DFT results

At the r2SCAN+U shifted to the HSE06 gap level, NiS$_3$O$_9$ (space group Cc, #9) shows an E$_{onset}$ (direct absorption, α = 1/μm) of 3.69 eV, a calculated blueshift of the absorption onset from the bandgap of 0.11 eV, an E$_{onset}$ (direct absorption, α = 10/μm) of 4.60 eV, an α$_{dir}$(589 nm) of 0.00 per μm and a theoretical maximum power conversion efficiency of a 0.5 μm thick solar cell from direct absorption of 0.5 %.

At the r2SCAN+rVV10 shifted to the HSE06 gap level, BaRb$_2$O$_2$ (space group P2$_1$/c, #14) shows an E$_{onset}$ (direct absorption, α = 1/μm) of 3.50 eV, a calculated blueshift of the absorption onset from the bandgap of 0.57 eV, an E$_{onset}$ (direct absorption, α = 10/μm) of 4.23 eV, an α$_{dir}$(589 nm) of 0.00 per μm and a theoretical maximum power conversion efficiency of a 0.5 μm thick solar cell from direct absorption of 1.7 %.

At the r2SCAN shifted to the HSE06 gap level, PaNaF$_5$ (space group C2/c, #15) shows an E$_{onset}$ (direct absorption, α = 1/μm) of 3.64 eV, a calculated blueshift of the absorption onset from the bandgap of 0.13 eV, an E$_{onset}$ (direct absorption, α = 10/μm) of 6.14 eV, an α$_{dir}$(589 nm) of 0.00 per μm and a theoretical maximum power conversion efficiency of a 0.5 μm thick solar cell from direct absorption of 0.4 %.

At the r2SCAN shifted to the HSE06 gap level, Li$_8$SiO$_6$ (space group P6$_3$cm, #185) shows an E$_{onset}$ (direct absorption, α = 1/μm) of 6.52 eV, a calculated blueshift of the absorption onset from the bandgap of 0.06 eV, an E$_{onset}$ (direct absorption, α = 10/μm) of 7.80 eV, an α$_{dir}$(589 nm) of 0.00 per μm and a theoretical maximum power conversion efficiency of a 0.5 μm thick solar cell from direct absorption of 0.0 %.

At the r2SCAN+rVV10 shifted to the HSE06 gap level, TlAgTeO3 (space group Iba2) shows an E$_{onset}$ (direct absorption, α = 1/μm) of 3.36 eV, a calculated blueshift of the absorption onset from the bandgap of 0.08 eV, an E$_{onset}$ (direct absorption, α = 10/μm) of 3.64 eV, an α$_{dir}$(589 nm) of 0.00 per μm and a theoretical maximum power conversion efficiency of a 0.5 μm thick solar cell from direct absorption of 1.9 %.

At the r2SCAN shifted to the HSE06 gap level, CsNbO$_9$S$_2$ (space group Pnma, #62) shows an E$_{onset}$ (direct absorption, α = 1/μm) of 4.74 eV, a calculated blueshift of the absorption onset from the bandgap of 0.14 eV, an E$_{onset}$ (direct absorption, α = 10/μm) of 5.17 eV, an α$_{dir}$(589 nm) of 0.00 per μm and a theoretical maximum power conversion efficiency of a 0.5 μm thick solar cell from direct absorption of 0.0 %.

According to r2SCAN+rVV10 shifted to the HSE06 gap, Rb$_6$H$_2$ICl$_3$ (space group C2/m, #12) has an E$_{onset}$ (direct absorption, α = 1/μm) of 4.76 eV, a calculated blueshift of the absorption onset from the bandgap of 0.35 eV, an E$_{onset}$ (direct absorption, α = 10/μm) of 4.87 eV, an α$_{dir}$(589 nm) of 0.00 per μm and a theoretical maximum power conversion efficiency of a 0.5 μm thick solar cell from direct absorption of 0.0 %.

At the r2SCAN shifted to the HSE06 gap level, ZnS (space group P3m1, #156) shows an E$_{onset}$ (direct absorption, α = 1/μm) of 3.42 eV, a calculated blueshift of the absorption onset from the bandgap of 0.03 eV, an E$_{onset}$ (direct absorption, α = 10/μm) of 4.62 eV, an α$_{dir}$(589 nm) of 0.00 per μm and a theoretical maximum power conversion efficiency of a 0.5 μm thick solar cell from direct absorption of 1.6 %.

According to r2SCAN shifted to the HSE06 gap, WLiKO$_4$ (space group Cc, #9) has an E$_{onset}$ (direct absorption, α = 1/μm) of 6.82 eV, a calculated blueshift of the absorption onset from the bandgap of 0.15 eV, an E$_{onset}$ (direct absorption, α = 10/μm) of 6.87 eV, an α$_{dir}$(589 nm) of 0.00 per μm and a theoretical maximum power conversion efficiency of a 0.5 μm thick solar cell from direct absorption of 0.0 %.

According to r2SCAN+U+rVV10 shifted to the HSE06 gap, Mn$_2$CdTl$_3$Cl$_9$ (space group P-3m1, #164) has an E$_{onset}$ (direct absorption, α = 1/μm) of 4.57 eV, a calculated blueshift of the absorption onset from the bandgap of 0.33 eV, an E$_{onset}$ (direct absorption, α = 10/μm) of 5.55 eV, an α$_{dir}$(589 nm) of 0.00 per μm and a theoretical maximum power conversion efficiency of a 0.5 μm thick solar cell from direct absorption of 0.0 %.

According to r2SCAN+U shifted to the HSE06 gap, Co$_2$As$_2$O$_5$ (space group P-1, #2) has an E$_{onset}$ (direct absorption, α = 1/μm) of 4.08 eV, a calculated blueshift of the absorption onset from the bandgap of 0.23 eV, an E$_{onset}$ (direct absorption, α = 10/μm) of 4.90 eV, an α$_{dir}$(589 nm) of 0.00 per μm and a theoretical maximum power conversion efficiency of a 0.5 μm thick solar cell from direct absorption of 0.0 %.

At the r2SCAN+rVV10 shifted to the HSE06 gap level, AgK$_5$O$_2$Cl$_2$ (space group Cmmm, #65) shows an E$_{onset}$ (direct absorption, α = 1/μm) of 4.12 eV, a calculated blueshift of the absorption onset from the bandgap of 0.81 eV, an E$_{onset}$ (direct absorption, α = 10/μm) of 4.89 eV, an α$_{dir}$(589 nm) of 0.00 per μm and a theoretical maximum power conversion efficiency of a 0.5 μm thick solar cell from direct absorption of 0.1 %.

According to r2SCAN+U shifted to the HSE06 gap, CeZr2F11 (space group Ibam) has an E$_{onset}$ (direct absorption, α = 1/μm) of 5.07 eV, a calculated blueshift of the absorption onset from the bandgap of 0.81 eV, an E$_{onset}$ (direct absorption, α = 10/μm) of 9.44 eV, an α$_{dir}$(589 nm) of 0.00 per μm and a theoretical maximum power conversion efficiency of a 0.5 μm thick solar cell from direct absorption of 0.0 %.

According to r2SCAN shifted to the HSE06 gap, Sr$_2$CN$_2$Br$_2$ (space group C2/m, #12) has an E$_{onset}$ (direct absorption, α = 1/μm) of 5.84 eV, a calculated blueshift of the absorption onset from the bandgap of 0.65 eV, an E$_{onset}$ (direct absorption, α = 10/μm) of 5.90 eV, an α$_{dir}$(589 nm) of 0.00 per μm and a theoretical maximum power conversion efficiency of a 0.5 μm thick solar cell from direct absorption of 0.0 %.

At the r2SCAN shifted to the HSE06 gap level, RbIF$_2$ (space group R-3m, #166) shows an E$_{onset}$ (direct absorption, α = 1/μm) of 6.04 eV, a calculated blueshift of the absorption onset from the bandgap of 2.55 eV, an E$_{onset}$ (direct absorption, α = 10/μm) of 6.56 eV, an α$_{dir}$(589 nm) of 0.00 per μm and a theoretical maximum power conversion efficiency of a 0.5 μm thick solar cell from direct absorption of 0.0 %.

At the r2SCAN shifted to the HSE06 gap level, ZnMg$_{30}$CaO$_{32}$ (space group P4/mmm, #123) shows an E$_{onset}$ (direct absorption, α = 1/μm) of 6.40 eV, a calculated blueshift of the absorption onset from the bandgap of 0.38 eV, an E$_{onset}$ (direct absorption, α = 10/μm) of 6.91 eV, an α$_{dir}$(589 nm) of 0.00 per μm and a theoretical maximum power conversion efficiency of a 0.5 μm thick solar cell from direct absorption of 0.0 %.

At the r2SCAN+rVV10 shifted to the HSE06 gap level, NaLiBa2Cl6 (space group P21/c) shows an E$_{onset}$ (direct absorption, α = 1/μm) of 7.13 eV, a calculated blueshift of the absorption onset from the bandgap of 0.08 eV, an E$_{onset}$ (direct absorption, α = 10/μm) of 7.35 eV, an α$_{dir}$(589 nm) of 0.00 per μm and a theoretical maximum power conversion efficiency of a 0.5 μm thick solar cell from direct absorption of 0.0 %.

At the r2SCAN shifted to the HSE06 gap level, GaSrS$_3$ (space group P-1, #2) shows an E$_{onset}$ (direct absorption, α = 1/μm) of 3.91 eV, a calculated blueshift of the absorption onset from the bandgap of 0.48 eV, an E$_{onset}$ (direct absorption, α = 10/μm) of 4.09 eV, an α$_{dir}$(589 nm) of 0.00 per μm and a theoretical maximum power conversion efficiency of a 0.5 μm thick solar cell from direct absorption of 0.2 %.

At the r2SCAN+rVV10 shifted to the HSE06 gap level, TlLiBr$_4$ (space group I-4, #82) shows an E$_{onset}$ (direct absorption, α = 1/μm) of 2.84 eV, a calculated blueshift of the absorption onset from the bandgap of 0.01 eV, an E$_{onset}$ (direct absorption, α = 10/μm) of 3.23 eV, an α$_{dir}$(589 nm) of 0.00 per μm and a theoretical maximum power conversion efficiency of a 0.5 μm thick solar cell from direct absorption of 6.5 %.

At the r2SCAN+rVV10 shifted to the HSE06 gap level, AlOCl (space group Pca21) shows an E$_{onset}$ (direct absorption, α = 1/μm) of 5.83 eV, a calculated blueshift of the absorption onset from the bandgap of 0.21 eV, an E$_{onset}$ (direct absorption, α = 10/μm) of 7.68 eV, an α$_{dir}$(589 nm) of 0.00 per μm and a theoretical maximum power conversion efficiency of a 0.5 μm thick solar cell from direct absorption of 0.0 %.

At the r2SCAN shifted to the HSE06 gap level, VSbO$_4$ (space group P2$_1$/c, #14) shows an E$_{onset}$ (direct absorption, α = 1/μm) of 2.78 eV, a calculated blueshift of the absorption onset from the bandgap of 0.22 eV, an E$_{onset}$ (direct absorption, α = 10/μm) of 2.80 eV, an α$_{dir}$(589 nm) of 0.00 per μm and a theoretical maximum power conversion efficiency of a 0.5 μm thick solar cell from direct absorption of 6.7 %.

At the r2SCAN+rVV10 shifted to the HSE06 gap level, PuLiCsBr$_5$ (space group C2/c, #15) shows an E$_{onset}$ (direct absorption, α = 1/μm) of 3.42 eV, a calculated blueshift of the absorption onset from the bandgap of 0.11 eV, an E$_{onset}$ (direct absorption, α = 10/μm) of 6.03 eV, an α$_{dir}$(589 nm) of 0.00 per μm and a theoretical maximum power conversion efficiency of a 0.5 μm thick solar cell from direct absorption of 1.1 %.

At the r2SCAN shifted to the HSE06 gap level, Mg$_2$BaS$_3$ (space group Immm, #71) shows an E$_{onset}$ (direct absorption, α = 1/μm) of 3.62 eV, a calculated blueshift of the absorption onset from the bandgap of 0.68 eV, an E$_{onset}$ (direct absorption, α = 10/μm) of 4.56 eV, an α$_{dir}$(589 nm) of 0.00 per μm and a theoretical maximum power conversion efficiency of a 0.5 μm thick solar cell from direct absorption of 0.9 %.

According to r2SCAN shifted to the HSE06 gap, CuAlS$_2$O$_8$ (space group C2/m, #12) has an E$_{onset}$ (direct absorption, α = 1/μm) of 5.66 eV, a calculated blueshift of the absorption onset from the bandgap of 0.80 eV, an E$_{onset}$ (direct absorption, α = 10/μm) of 7.11 eV, an α$_{dir}$(589 nm) of 0.00 per μm and a theoretical maximum power conversion efficiency of a 0.5 μm thick solar cell from direct absorption of 0.0 %.